Calculated properties

* Ge₃Nb₂Zr₂ in C2/m: hybrid DFT (HSE06) unit cell volume (14 atoms) 256.0 Å³
* Cl₆LiPuRb in P3̄1c: r²SCAN+rVV10 unit cell volume (Z = 2) 552.1 Å³
* AsCaIZn in Pmm2: WC unit cell volume 132.1 Å³, number of atoms in the cell 4, volume per atom 33.02 Å³
* LuAuOS in Cmme: DFT (r2SCAN) unit cell volume (16 atoms) 274.0 Å³
* Bi₆Ca₂In₃Sr in C2/m: hybrid DFT (HSE06) unit cell volume 721.2 Å³, number of atoms in the cell 24
* O₉Te₄ in R3̄: rVV10 unit cell volume (hexagonal axes, 78 atoms) 1131 Å³
* Au₂Ga₂Y in P4/nmm: PET-MAD-S 1.6 (machine-learned potential) unit cell volume 195.0 Å³, number of atoms in the cell 10
* BaCa₃O₄ in C2/m: MACE-MPA-0 (machine-learned potential) unit cell volume 258.2 Å³, number of formula units Z 2, volume per atom 16.14 Å³
* In2Ga3P3S3 in Pmm2: vdW-DF unit cell volume (Z = 1) 278.1 Å³, volume per atom 25.28 Å³
* HfLi₈O₆ in R3̄: SevenNet-0 (machine-learned potential) unit cell volume (hexagonal axes) 408.9 Å³, number of atoms in the cell 45, volume per atom 9.087 Å³
* MgPb₂S₂Se₂Sn in P2/m: hybrid DFT (HSE06) unit cell volume 202.9 Å³, number of formula units Z 1
* LiNO₂Sc₂ in P3̄m1: r²SCAN+rVV10 unit cell volume (6 atoms) 62.88 Å³, volume per atom 10.48 Å³